With PBEsol, we obtain for Co4RhVS8 [R3m] a unit cell volume (hexagonal axes, Z = 3) of 615.2 Å³. Calculations on Ho3InNF [P4/mmm] with r2SCAN yield a cell volume V of 117.4 Å³ and a number of atoms in the cell of 6.